Crystal, Space group, System, Theory, Result
Co0.746Pd0.254, Fm-3m, disordered solid solution, r2SCAN, average first-neighbour Pd–Pd interatomic distance 2.64 angstrom; mean first-shell distance R for Pd–Co pairs 2.61 angstrom; average first-neighbour Co–Co interatomic distance 2.54 angstrom
HfO0.513S1.487, P-3m1, disordered solid solution, r2SCAN+rVV10, mean first-shell distance R for Hf–S pairs 2.54 angstrom; mean first-shell distance R for Hf–O pairs 2.10 angstrom